Q: What does PBEsol+DMFT give for TaNi2Te3 (P21/m)?
A: The Sommerfeld constant is 7.098 mJ/(mol K²).

Q: What does PBEsol+DMFT give for the MnAl₂Ge(001) surface (Cmcm) (d_slab = 15.7 Å)?
A: The Sommerfeld constant is 10.188 mJ/(mol K²).

Q: What does PBEsol+DMFT give for Ru3Ni2Cu (P4mm)?
A: The Sommerfeld constant is 24.198 mJ/(mol K²).

Task: estimate the PBEsol+DMFT result for Ni₆SnSb (R3̄m) (2/2 superlattice).
Answer: Sommerfeld constant 12.136 mJ/(mol K²)

Q: What does PBEsol+DMFT give for TiVPd₁₀ (C2/m)?
A: The Sommerfeld constant is 36.92 mJ/(mol K²).

Q: What does PBEsol+DMFT give for HfNi₂Cu (P4/mmm)?
A: The Sommerfeld constant is 3.228 mJ/(mol K²).

Task: estimate the PBEsol+DMFT result for LuNi4Ge (F-43m) (on the lattice of LuNi4Sn).
Answer: Sommerfeld constant 16.290 mJ/(mol K²)

Task: estimate the PBEsol+DMFT result for Co₂NiAg (P4mm).
Answer: Sommerfeld constant 81.48 mJ/(mol K²)

Q: What does PBEsol+DMFT give for Hf₃Ti₃CoSb₂ (P6̄2m) (using the Hf₃Zr₃CoSb₂ cell parameters)?
A: The Sommerfeld constant is 22.077 mJ/(mol K²).

Task: estimate the PBEsol+DMFT result for NbSeS (P3̄m1) (12% unlike-species pairs, P3̄m1 ordering).
Answer: Sommerfeld constant 4.713 mJ/(mol K²)

Q: What does PBEsol+DMFT give for CoPt (Pnma)?
A: The Sommerfeld constant is 37.72 mJ/(mol K²).

Q: What does PBEsol+DMFT give for Ta2TiSi3C6 (P3m1)?
A: The Sommerfeld constant is 15.43 mJ/(mol K²).

Task: estimate the PBEsol+DMFT result for TaRu₃Co₂Al₄ (Amm2).
Answer: Sommerfeld constant 11.41 mJ/(mol K²)

Q: What does PBEsol+DMFT give for LaPdGeN (P4/nmm)?
A: The Sommerfeld constant is 3.936 mJ/(mol K²).

Q: What does PBEsol+DMFT give for Cr2CSn (P63/mmc) (on the lattice of V2CSn)?
A: The Sommerfeld constant is 26.800 mJ/(mol K²).

Q: What does PBEsol+DMFT give for CoReAs2 (P63/mmc)?
A: The Sommerfeld constant is 6.052 mJ/(mol K²).

Q: What does PBEsol+DMFT give for Ni₃GeTe₂ (P6₃/mmc)?
A: The Sommerfeld constant is 10.002 mJ/(mol K²).

Q: What does PBEsol+DMFT give for the (10-10) surface of Rh2Co (P-3m1) (4.6 Å film)?
A: The Sommerfeld constant is 46.92 mJ/(mol K²).

Task: estimate the PBEsol+DMFT result for Ni2GeSb (P-6m2).
Answer: Sommerfeld constant 6.304 mJ/(mol K²)

Q: What does PBEsol+DMFT give for Ni₂Al₃ (I4/mmm)?
A: The Sommerfeld constant is 3.145 mJ/(mol K²).

Q: What does PBEsol+DMFT give for V₂Ti₂S₅Se₃ (Pm) (using the V₂Sn₂S₅Se₃ cell parameters)?
A: The Sommerfeld constant is 76.64 mJ/(mol K²).

Experiment gives NbN (phase not stated) at ambient pressure a Sommerfeld coefficient of 2.6 mJ/(mol K²) (low-temperature specific heat).
Q: What does PBEsol+DMFT give for ε-niobium nitride (NbN) (P6₃/mmc) (at 6 GPa)?
A: The Sommerfeld constant is 3.358 mJ/(mol K²).

Q: What does PBEsol+DMFT give for RhPt2Zn (Cmmm) (-4.5% biaxial strain in the (001) plane)?
A: The Sommerfeld constant is 8.984 mJ/(mol K²).

Task: estimate the PBEsol+DMFT result for NbGa₃ (I4/mmm) (uniaxial [001] strain of +1.6%).
Answer: Sommerfeld constant 1.908 mJ/(mol K²)

Q: What does PBEsol+DMFT give for Mn4Ni5 (I4/mmm) (remark: not the ground state)?
A: The Sommerfeld constant is 43.929 mJ/(mol K²).

Task: estimate the PBEsol+DMFT result for Mn6N (P-31m) (-1.6% biaxial strain in the (0001) plane).
Answer: Sommerfeld constant 27.489 mJ/(mol K²)

Task: estimate the PBEsol+DMFT result for a (001)-oriented slab of NiAu₂ (thickness ≈ 13 Å, Cu substituted for the outermost Au).
Answer: Sommerfeld constant 10.740 mJ/(mol K²)

Task: estimate the PBEsol+DMFT result for Ta₂VCo₃ (R3̄m).
Answer: Sommerfeld constant 17.436 mJ/(mol K²)

As measured, unstrained Ni3Al (Cu3Au type, Pm-3m) has a Sommerfeld coefficient of 10.74 ×10⁻⁴ k_B/K per atom (zero field, fit with spin-fluctuation term, low-temperature heat capacity).
Task: estimate the PBEsol+DMFT result for γ′-Ni3Al (Pm-3m) (+1.6% biaxial strain in the (001) plane, other dimensions held).
Answer: Sommerfeld constant 22.956 mJ/(mol K²)

Q: What does PBEsol+DMFT give for Cu₂CoSn (F4̄3m)?
A: The Sommerfeld constant is 10.080 mJ/(mol K²).

Task: estimate the PBEsol+DMFT result for RuCoNi₂Si₈ (R3̄m) (at 3 GPa).
Answer: Sommerfeld constant 7.24 mJ/(mol K²)

Task: estimate the PBEsol+DMFT result for HfFeAs (P6̄2m) (using the NbFeAs cell parameters).
Answer: Sommerfeld constant 10.977 mJ/(mol K²)